Simulation summary

We ran r2SCAN on GaSb with an AlSb content of 32% and beryllium doping of 10^19.18 cm⁻³, for a growth temperature of 400 °C and an anion share of 0.65 and found that its log10 of the holes per cm³ is 19.18, its log10 of the solubility per cm³ is 19.91 and its supersaturation is -0.235 eV.